DFT results

| Crystal | Symmetry | Method | Result |
|---|---|---|---|
| GeSi3O8 | C2/m | optB88-vdW | cell volume 202.4 Å³; number of atoms in the cell 24 |
| Si2As2O7 | P-1 | r2SCAN+rVV10 | unit cell volume 628.3 Å³; number of atoms in the cell 44 |
| Ca2(SO3)(SO4) | P-1 | DFT-r2SCAN | cell volume 287.1 Å³; number of atoms in the cell 22 |
| ThGa2 | P6/mmm | PET-OMat-S (machine-learned potential) | volume of the unit cell 67.14 Å³; number of atoms in the cell 3; volume per atom 22.38 Å³ |
| Bi2O3 | P-3m1 | DFT-r2SCAN | volume of the conventional unit cell 76.60 Å³; number of atoms in the cell 5; volume per atom 15.32 Å³ |
| ZrCu2Hg | Fm-3m | r2SCAN+rVV10 | unit cell volume 252.2 Å³; number of atoms in the cell 16; volume per atom 15.76 Å³ |
| Cu3VS3Te | R3m | DFT-r2SCAN | unit cell volume (hexagonal axes, 24 atoms) 500.0 Å³; volume per atom 20.83 Å³ |
| Al7PSb6 | I-4m2 | DFT (LDA) | conventional cell volume 767.2 Å³; number of atoms in the cell 28 |
| intermetallic Zr4Rh4InGa3 | Imm2 | DFT-PBEsol | unit cell volume 405.5 Å³; number of formula units Z 2 |
| rock-salt SnSb | Fm-3m | PET-MAD-S 1.6 (machine-learned potential) | volume of the conventional unit cell 229.7 Å³; number of formula units Z 4 |
| strontium lanthanum copper nitride SrLaCuN2 | C2/m | DFT-r2SCAN | unit cell volume 359.6 Å³; number of atoms in the cell 20 |
| BaAu3Si | R3m | HSE12s | volume of the unit cell (hexagonal axes) 351.1 Å³; number of atoms in the cell 15; volume per atom 23.41 Å³ |
| AgBiSF2 | Cmcm | PBE0+SOC | unit-cell volume (Z = 4) 403.6 Å³ |
| HfTi3Si2C6 | P3m1 | DFT-r2SCAN | unit cell volume 151.4 Å³; number of formula units Z 1; volume per atom 12.61 Å³ |
| cubic tripotassium antimonide | - | PBE+D3 | unit cell volume (Z = 4) 616.4 Å³; volume per atom 38.53 Å³ |
| Cu2BiSbS2Cl4 | Amm2 | r2SCAN+D3(BJ) | volume of the unit cell 425.6 Å³; number of formula units Z 2 |